Simulation summary

FeCo2Ni4 (R-3m), (11-20) surface, 3.7 Å film by PBEsol -> magnetization M 1.34 μ_B/atom